| Crystal | Symmetry | Method | Calculated minimum direct band gap with spin-orbit coupling [eV] |
|---|---|---|---|
| Pb$_3$(SeO$_3$)$_2$Cl$_2$ | C2/c, no. 15 | DFT (r2SCAN) | 3.11 |